{"compound": "BaSm2PdO5", "space_group": "P4/mbm", "method": "r2SCAN", "elastic tensor component C11 [GPa]": 213, "elastic tensor component C12 [GPa]": 112, "elastic tensor component C13 [GPa]": 86.2, "elastic tensor component C33 [GPa]": 272, "elastic tensor component C44 [GPa]": 57.5, "elastic tensor component C66 [GPa]": 79.2}
{"compound": "film of hexagonal Ti(0001) on rhombohedral BiAlO₃(112̄0)", "method": "r2SCAN+rVV10", "shortest interatomic distance across the interface [Å]": 1.93, "interfacial dipole [eV]": 0.458}
{"compound": "K₂BaSnSb₂", "space_group": "No. 26", "method": "r2SCAN+rVV10", "number of electrons in occupied 5p states per Sn atom": 2.7, "number of electrons in occupied 5s states per Sb atom": 1.7, "Sb 5s-band center vs. VBM (occupied states) [eV]": -8.68, "number of electrons in occupied 5p states per Sb atom": 4.3, "Sb 5p-band center vs. VBM (occupied states) [eV]": -1.72}
{"compound": "Zr₃CN₂", "space_group": "No. 164", "method": "r2SCAN", "modulus of rigidity [GPa]": 169, "tensile modulus [GPa]": 414, "lateral contraction ratio ν": 0.22, "density ρ [g/cm^3]": 7.00, "bulk modulus −V(∂P/∂V) [GPa]": 250, "universal anisotropy factor A_U": 0.08}
{"compound": "ordered PtIn₀.₅Ga₀.₅", "space_group": "No. 123", "method": "optPBE-vdW", "remark": "doubtful", "Fermi-surface average of v_F [10⁵ m/s]": 7.188}
{"compound": "TiNi₄Pt", "space_group": "No. 191", "method": "r2SCAN", "absorptive part of the interband relative permittivity at 3 eV": 21, "absorptive part of the interband relative permittivity at 5 eV": 11}
{"compound": "Na₂AuInI₆", "space_group": "No. 146", "method": "r2SCAN+rVV10", "I 5p-band center vs. VBM (occupied states) [eV]": -1.79}
{"compound": "antimonene/ZrNBr van der Waals heterostructure", "method": "r2SCAN+rVV10", "binding energy per unit area [meV Å⁻²]": 11.33, "interlayer distance [Å]": 3.696, "interfacial dipole [eV]": 0.12}